Calculated properties

Q: What does r2SCAN+U+rVV10 give for W3O8 (space group Cmmm)?
A: The total spin moment is 0.81 μB per formula unit.

Task: estimate the LDA result for Pd3Se4 (space group C2/m).
Answer: total spin moment 0.00 μB per formula unit

Q: What does LDA give for Sn3Np (space group #221)?
A: The total spin moment is 0.00 μB per formula unit.

Task: estimate the r2SCAN result for TcVZr (space group #74).
Answer: total spin moment 0.00 μB per formula unit

Task: estimate the rev-vdW-DF2 result for Y2Br3 (yttrium sesquibromide) (space group #12).
Answer: total spin moment 0.00 μB per formula unit

Q: What does r2SCAN+rVV10 give for MnI2·2H2O (space group #119)?
A: The total spin moment is 0.00 μB per formula unit.

Task: estimate the r2SCAN result for Co17Y2 (space group #166).
Answer: total spin moment 28.73 μB per formula unit

Task: estimate the r2SCAN+rVV10 result for PaBaS3 (space group #62).
Answer: total spin moment 0.00 μB per formula unit

Task: estimate the r2SCAN result for Pd5PtAg4 (space group P4/mmm).
Answer: total spin moment 0.93 μB per formula unit

Q: What does r2SCAN give for Ti2V2O7 (space group #227) (remark: another spin order may be lower)?
A: The total spin moment is 4.00 μB per formula unit.

Q: What does PBEsol give for Co2BaGe2 (space group #139)?
A: The total spin moment is 0.00 μB per formula unit.

Q: What does BEEF-vdW give for Ca20Si8O33(CO3)3 (space group P1)?
A: The total spin moment is 0.00 μB per formula unit.

Task: estimate the HISS result for MoGdO4 (space group #141) (remark: other calculations of this phase find no net moment).
Answer: total spin moment 8.00 μB per formula unit

Q: What does r2SCAN give for GaMn6ZrGe5 (space group #187)?
A: The total spin moment is 0.00 μB per formula unit.

Q: What does r2SCAN+rVV10 give for NiCo2FeSe8 (space group P-1)?
A: The total spin moment is 4.00 μB per formula unit.

Q: What does HSE06 give for NiBaTe2O8 (space group #148) (remark: another spin order may be lower)?
A: The total spin moment is 2.00 μB per formula unit.

Task: estimate the r2SCAN result for V5WAl2 (space group Pbam).
Answer: total spin moment 0.74 μB per formula unit

Q: What does r2SCAN give for AgCuTi6N2 (space group #59)?
A: The total spin moment is 0.00 μB per formula unit.

Q: What does r2SCAN give for WVSi2 (space group #72)?
A: The total spin moment is 0.00 μB per formula unit.

Q: What does r2SCAN give for Ga2S3 (digallium trisulfide) (space group #12)?
A: The total spin moment is 0.00 μB per formula unit.

Task: estimate the r2SCAN+rVV10 result for HgK2Te (space group #225).
Answer: total spin moment 0.00 μB per formula unit

Q: What does r2SCAN give for In4BaO7 (space group #63)?
A: The total spin moment is 0.00 μB per formula unit.

Q: What does r2SCAN give for Ag4TeS5 (space group #87)?
A: The total spin moment is 0.00 μB per formula unit.

Q: What does LDA give for YGdGe2 (space group #38) (remark: another spin order may be lower)?
A: The total spin moment is 7.31 μB per formula unit.